## MnCo$_{2}$Al$_{4}$ [R-3m, No. 166]
r2SCAN results
bulk elastic modulus: 145 GPa

## WMn$_{2}$Pt [P4/mmm, No. 123], +1.6% uniaxial strain along [110]
WC results
average DOS within approximately ±0.2 eV of the Fermi level: 0.823 states/eV per atom
avg. Fermi velocity v$_{F}$: 3.627 10⁵ m/s
spin polarisation of the electronic states near the Fermi level: -38.46 %
largest atomic spin magnetic moment: 1.313 Bohr magnetons

## hexagonal BaNiO3 [P6_3cm, hexagonal]
r2SCAN results
heat of formation: -2.0 eV per atom

## MgCdSi$_{2}$As$_{4}$ [I-4, No. 82], gap: own
Meep, on r2SCAN with the gap of VASP's r2SCAN results
mask ΔBF between two pitches: 9.2 nm
dense-line contrast of the mask: 93.0 %

## ordered ZnTe$_{0.8}$S$_{0.2}$ [Imm2, No. 44], antisite Te on the Zn sublattice (TeZn), site 2a at 0 0 0, in the growth that favours it most
r2SCAN+rVV10 with HSE06 band edges results
formation energy ΔE$_{f}$ with the Fermi level at the center of the bandgap: 1.40 eV

## InAs/Al$_{0.4375}$Ga$_{0.5625}$As$_{0.0625}$Sb$_{0.9375}$ heterojunction on a (001) InAs substrate
HSE06 + SOC results
conduction band discontinuity ΔE$_{c}$ (positive if higher in Al$_{0.4375}$Ga$_{0.5625}$As$_{0.0625}$Sb$_{0.9375}$): 1.24 eV
valence band discontinuity ΔE$_{v}$ (positive if higher in InAs): -0.404 eV
calculated E$_{g}$(InAs): 0.300 eV
calculated E$_{g}$(Al$_{0.4375}$Ga$_{0.5625}$As$_{0.0625}$Sb$_{0.9375}$): 1.13 eV

## Ca3N2 [C2/m]
r2SCAN results
average volume per atom: 18 Å³/atom

## LiNiVO$_{4}$ [P4$_{1}$22, No. 91]
r2SCAN results
heat of formation: -2.2 eV per atom

## Ni$_{15}$PdZn$_{4}$ [P4/mmm, No. 123]
r2SCAN results
3d-projected local density of states at the Fermi level per eV per nickel atom: 0.85
4d-projected local density of states at the Fermi level per eV per palladium atom: 1.00
3d-projected local density of states at the Fermi level per eV per zinc atom: 0.022

## MnPd$_{4}$(101) slab [I4/m, No. 87], half a plane of Mn termination above Pd
r2SCAN results
outward displacement of the outermost Mn atoms relative to the slab centre: -0.26 angstrom

## Hf$_{3}$RuZn$_{2}$ [P4/mmm, No. 123]
r2SCAN results
5d-projected electron count per Hf site in the occupied bands: 3.3
hafnium 5d band centre (filled states only, Fermi level at zero): -2.42 eV
4d-projected electron count per Ru site in the occupied bands: 7.3
ruthenium 4d band centre (filled states only, Fermi level at zero): -3.10 eV
3d-projected electron count per Zn site in the occupied bands: 9.9
zinc 3d band centre (filled states only, Fermi level at zero): -7.52 eV

## As$_{3}$SeI$_{7}$ [Cm, No. 8]
r2SCAN+rVV10 results
minimum arsenic–selenium bond distance d$_{min}$: 2.58 angstrom
minimum arsenic–iodine bond distance d$_{min}$: 2.66 angstrom

## CaNpTcO$_{6}$ [P-31c, No. 163]
r2SCAN results
Np atomic magnetic moment μ(Np): 1.29 Bohr magnetons
Tc atomic magnetic moment μ(Tc): 1.55 Bohr magnetons

## Sc$_{5}$Ag$_{4}$Au [P4/mmm, No. 123]
r2SCAN results
density of states at the Fermi energy: 0.67 per eV per atom

## AlSbO$_{4}$ [P2/c, No. 13]
r2SCAN results
lattice thermal conductivity κ$_{a}$ at 300 K from r2SCAN BTE calculations: 26.10 W m⁻¹ K⁻¹
lattice contribution to the thermal conductivity along b at 300 K (Boltzmann transport, r2SCAN meta-GGA): 20.77 W m⁻¹ K⁻¹
κ$_{L}$,c(300 K) from DFT (r2SCAN) + phonon BTE: 26.32 W m⁻¹ K⁻¹
mean free path above which phonons carry half of the heat at 300 K (Boltzmann transport, r²SCAN): 101.3 nm
average lattice thermal conductivity κ$_{L}$ at 300 K without isotope scattering (Boltzmann transport equation, r2SCAN): 24.58 W m⁻¹ K⁻¹
r2SCAN BTE 4ph share of heat-carrying phonon scattering at T = 300 K: 1.6 %

## FrPH$_{2}$ [Pmmn, No. 59]
r2SCAN+rVV10 results
minimum phosphorus–hydrogen bond distance d$_{min}$: 1.43 angstrom
minimum francium–hydrogen bond distance d$_{min}$: 3.18 angstrom

## C$_{10}$H$_{10}$Br$_{2}$HgN$_{6}$O$_{2}$ [P-1, No. 2]
r2SCAN+rVV10 shifted to the HSE06 gap results
real part of the refractive index at 589 nm with the electric field 35° off the a axis: 1.67
refractive index n for 589 nm light polarised at 30° to the c axis: 1.95
RI at 589 nm (vibration direction 32° from b): 2.10

## Tl$_{2}$In$_{4}$Ga$_{4}$Te$_{19}$ [P-4, No. 81]
r2SCAN results
average volume per atom: 34 Å³/atom

## Sr$_{2}$Pd$_{4}$InAs$_{3}$ [P-4m2, No. 115]
r2SCAN results
interband imaginary permittivity ε″ at 3 eV: 5.1
interband imaginary permittivity ε″ at 5 eV: 6.7

## BaNiGe [Pnma, No. 62]
r2SCAN results
magnetic moment: 0.0 μ_B/atom

## ilmenite-type ZnSiO3 [R-3], at 10 GPa
LDA+U results
average high-frequency dielectric constant: 3.633
long-wavelength refractive index n$_{∞}$ averaged over polarisation directions: 1.906
optical anisotropy Δn (n$_{e}$ − n$_{o}$): 0.021
measured: ZnSiO3 (amorphous) at ambient pressure: refractive index 1.65 (at 589 nm)

## MgGa$_{2}$Al [Pnma, No. 62]
r2SCAN results
bulk elastic modulus: 65 GPa

## hexagonal GaN, defect pair of a Ge-on-Ga substitution and a Ga monovacancy (GeGa–VGa)
r2SCAN results
E$_{rel}$ (lowest found at r = 4.5 Å, q = -2, zero at the nearest pair): 0.47 eV

## AlO glass (atomic ratio Al:O = 40:60), Sn-on-Al substitution (SnAl), mean over sites
HSE06 results
remark: this method missed its lab check; a learned potential made the glass
vertical trap level above the valence band edge for q = +1 → 0: 5.16 eV
vertical (Franck–Condon) +1 → 0 transition level below the CBM: 0.31 eV
vertical trap level above the valence band edge for q = 0 → +1: 1.71 eV
vertical (Franck–Condon) 0 → +1 transition level below the CBM: 3.75 eV
vertical trap level above the valence band edge for q = 0 → -1: 5.03 eV
vertical (Franck–Condon) 0 → -1 transition level below the CBM: 0.44 eV